First-principles data

Q: What does r2SCAN meta-GGA give for Mg5Ag [Cm]?
A: The volume of the unit cell is 250.6 Å³, the number of formula units Z is 2 and the volume per atom is 20.88 Å³.

Task: estimate the TPSS result for Al3NiCuIrZr3 [P-6].
Answer: volume of the unit cell 148.8 Å³ and number of formula units Z 1

Q: What does DFT-LDA give for Hg4Pb2STe5 [P3m1]?
A: The volume of the unit cell (12 atoms) is 418.4 Å³.

Task: estimate the r2SCAN+rVV10 result for C12H18O2 [P-1].
Answer: volume of the unit cell 482.6 Å³ and number of formula units Z 2

Task: estimate the GGA-PBEsol result for Zn2Mg6Se5STe2 [Fmm2].
Answer: volume of the unit cell (64 atoms) 1679 Å³ and volume per atom 26.23 Å³

Q: What does GGA-PBEsol give for ZnGeTe2 [R-3m]?
A: The volume of the unit cell (hexagonal axes, Z = 3) is 287.4 Å³.

Q: What does vdW-DF-cx give for GdSI [Pmmn]?
A: The volume of the unit cell is 206.6 Å³, the number of formula units Z is 2 and the volume per atom is 34.43 Å³.

Q: What does r2SCAN meta-GGA give for PaLiSeS2 [P2_1/m]?
A: The volume of the unit cell (10 atoms) is 229.3 Å³.

Q: What does r2SCAN meta-GGA give for GaAs [P63/mmc]?
A: The volume of the unit cell is 76.43 Å³ and the number of atoms in the cell is 4.

Task: estimate the r2SCAN meta-GGA result for Cu2HgSnTe2Se2 [C2].
Answer: volume of the unit cell 438.2 Å³ and number of formula units Z 2

Task: estimate the PET-OMAD-S (machine-learned potential) result for ordered InAs0.6Sb0.4 [R3m].
Answer: volume of the unit cell (hexagonal axes, 30 atoms) 922.0 Å³

Q: What does HSE06 hybrid DFT give for Mg4Ag2Au4InGa [P2/m]?
A: The volume of the unit cell is 216.2 Å³ and the number of formula units Z is 1.

Q: What does r2SCAN meta-GGA give for CsKNiAs2 [Cmcm]?
A: The volume of the unit cell is 573.4 Å³ and the number of atoms in the cell is 20.

Q: What does PET-OMat-S (machine-learned potential) give for the Ta-V-Pt-Al compound TaV3Pt4Al4 [P-43m]?
A: The volume of the unit cell is 209.6 Å³, the number of formula units Z is 1 and the volume per atom is 17.47 Å³.

Task: estimate the r2SCAN+rVV10 result for VMn2SbTe2 [Cmcm].
Answer: volume of the unit cell 542.9 Å³ and number of formula units Z 4

Task: estimate the GGA-PBE result for ZrSSe [R3m].
Answer: volume of the unit cell (hexagonal axes) 913.4 Å³, number of formula units Z 12 and volume per atom 25.37 Å³

Task: estimate the GGA-PBEsol result for the Cu-Ag-In-Sn compound Cu3AgIn3Sn [Pmm2].
Answer: volume of the unit cell (Z = 1) 143.8 Å³

Q: What does GGA-PBE give for EuPSe3 [P2_1/c]?
A: The volume of the unit cell (20 atoms) is 535.4 Å³.

Q: What does r2SCAN+rVV10 give for chalcopyrite copper aluminum ditelluride?
A: The volume of the unit cell is 432.3 Å³ and the number of formula units Z is 4.

Task: estimate the r2SCAN meta-GGA result for lithium calcium titanium oxide (Li2CaTiO4) [I-42m].
Answer: volume of the unit cell 177.6 Å³ and number of formula units Z 2

Task: estimate the PET-OMAD-S (machine-learned potential) result for hafnium aluminum nitride (Hf6AlN) [R-3].
Answer: volume of the unit cell (hexagonal axes, 24 atoms) 449.3 Å³

Q: What does EAM (force field) give for the Al-Pt compound Al2Pt [I4/mcm] (remark: doubtful: it relaxed to a cell whose proportions differ from the given one's by over 8%)?
A: The volume of the unit cell is 200.8 Å³ and the number of atoms in the cell is 12.

Task: estimate the r2SCAN meta-GGA result for zinc gold phosphide (ZnAu5P) [P4/mmm].
Answer: volume of the unit cell 122.3 Å³ and number of formula units Z 1

Q: What does GGA-PBE give for CrPt2Si3 [Pmc21]?
A: The volume of the unit cell is 169.4 Å³ and the number of formula units Z is 2.

Q: What does GGA-PBEsol give for scandium gallium aluminum nitride (Sc2GaAlN4) [P3m1]?
A: The volume of the unit cell (8 atoms) is 100.2 Å³.

Q: What does GGA-PBEsol give for tantalum ruthenium chromium nitride (Ta2Ru3CrN6) [C2/m]?
A: The volume of the unit cell (Z = 2) is 233.3 Å³.

Q: What does CHGNet 0.3.0 (machine-learned potential) give for lead telluride (PbTe) [P6_3/mmc]?
A: The volume of the unit cell (4 atoms) is 142.2 Å³.

Task: estimate the r2SCAN+SOC result for Ti2Si [I4/mcm].
Answer: volume of the unit cell 185.1 Å³, number of formula units Z 4 and volume per atom 15.42 Å³

Q: What does r2SCAN+rVV10 give for C28H32CdN2O4P2S4 [P-1]?
A: The volume of the unit cell is 780.4 Å³, the number of formula units Z is 1 and the volume per atom is 10.69 Å³.

Q: What does r2SCAN meta-GGA give for manganese aluminum germanide (MnAl6Ge2) [P-62m]?
A: The volume of the unit cell is 141.9 Å³ and the number of formula units Z is 1.

Q: What does PET-MAD-S 1.6 (machine-learned potential) give for ordered AlAs0.75Sb0.25 [Amm2]?
A: The volume of the unit cell is 392.3 Å³ and the number of atoms in the cell is 16.

Q: What does rSCAN give for the Ti-V-W compound TiVW2 [F-43m]?
A: The volume of the unit cell is 244.5 Å³ and the number of formula units Z is 4.